DFT results

According to DFT-r2SCAN, SrScP2O8 (C2/m) has a N_v at room temperature of 1.1e+20 cm^-3, an energy separation to the next valence band of the same spin of 0.13 eV and an E_VBM − E_VBM(opposite spin) of 0.04 eV.
At the r²SCAN+U level, CuFe2P4O14 (P2_1/c) shows a N_v at room temperature of 1.2e+20 cm^-3, an energy separation to the next valence band of the same spin of 0.00 eV and an E_VBM − E_VBM(opposite spin) of 0.36 eV.
At the r²SCAN+rVV10 level, the lithium thallium neptunium bromide LiTlNpBr5 (C2/c) shows a N_v at room temperature of 2.6e+20 cm^-3, an energy separation to the next valence band of the same spin of 0.01 eV and an E_VBM − E_VBM(opposite spin) of 1.67 eV.
According to r²SCAN+U, the manganese chromium oxide Mn3Cr3O8 (C2/m) has a N_v at room temperature of 9.8e+19 cm^-3, an energy separation to the next valence band of the same spin of 0.70 eV and an E_VBM − E_VBM(opposite spin) of 0.33 eV.
According to r²SCAN+U+rVV10, KSrMoCl6 (P-31c) has a N_v at room temperature of 6.5e+20 cm^-3, an energy separation to the next valence band of the same spin of 0.00 eV and an E_VBM − E_VBM(opposite spin) of 0.95 eV.
According to r²SCAN+rVV10, C2H6MnO6P2 (P-1) has a N_v at room temperature of 2.4e+20 cm^-3, an energy separation to the next valence band of the same spin of 0.27 eV and an E_VBM − E_VBM(opposite spin) of 2.42 eV.
According to r²SCAN+U, the barium tin vanadium oxide Ba4Sn3VO12 (I4/mmm) has a N_v at room temperature of 9.5e+19 cm^-3, an energy separation to the next valence band of the same spin of 1.09 eV and an E_VBM − E_VBM(opposite spin) of 1.09 eV.
According to r²SCAN+rVV10, Ce2USe5 (Pnma) has a N_v at room temperature of 1.1e+20 cm^-3, an energy separation to the next valence band of the same spin of 0.00 eV and an E_VBM − E_VBM(opposite spin) of 0.65 eV.
At the r²SCAN+rVV10 level, TlNpSn2Cl8 (P-1) shows a N_v at room temperature of 8e+20 cm^-3, an energy separation to the next valence band of the same spin of 0.07 eV and an E_VBM − E_VBM(opposite spin) of 1.43 eV.
According to r²SCAN+U, the terbium bismuth nickel oxide TbBiNi2O6 (R3) has a N_v at room temperature of 7.8e+20 cm^-3, an energy separation to the next valence band of the same spin of 0.09 eV and an E_VBM − E_VBM(opposite spin) of 0.08 eV.
At the r²SCAN+rVV10 level, the barium gadolinium chloride BaGd2Cl8 (C2/m) shows a N_v at room temperature of 2.2e+20 cm^-3, an energy separation to the next valence band of the same spin of 0.09 eV and an E_VBM − E_VBM(opposite spin) of 0.03 eV.
According to DFT-r2SCAN, GaGeV8S16 (P-4m2) has a N_v at room temperature of 1.1e+20 cm^-3, an energy separation to the next valence band of the same spin of 0.11 eV and an E_VBM − E_VBM(opposite spin) of 0.13 eV.
According to r²SCAN+U, the yttrium magnesium vanadium oxide Y2MgVO6 (R-3) has a N_v at room temperature of 1e+21 cm^-3, an energy separation to the next valence band of the same spin of 1.71 eV and an E_VBM − E_VBM(opposite spin) of 1.44 eV.
According to r²SCAN+rVV10, NpKH2Cl8 (P-1) has a N_v at room temperature of 1.2e+21 cm^-3 and an energy separation to the next valence band of the same spin of 0.33 eV.
According to r²SCAN+U, Sc2NiB4O10 (P2_1/c) has a N_v at room temperature of 1.5e+20 cm^-3, an energy separation to the next valence band of the same spin of 0.00 eV and an E_VBM − E_VBM(opposite spin) of 0.64 eV.
According to r²SCAN+rVV10, the potassium zinc plutonium telluride KZnPuTe3 (Cmcm) has a N_v at room temperature of 6.9e+18 cm^-3, an energy separation to the next valence band of the same spin of 0.16 eV and an E_VBM − E_VBM(opposite spin) of 0.67 eV.
At the r²SCAN+rVV10 level, the rubidium mercury neptunium chloride Rb2HgNpCl6 (R-3) shows a N_v at room temperature of 3.3e+19 cm^-3, an energy separation to the next valence band of the same spin of 0.50 eV and an E_VBM − E_VBM(opposite spin) of 0.13 eV.
At the DFT-HSE06 level, C5H9EuN2O8 (C222_1) shows a N_v at room temperature of 1.7e+20 cm^-3.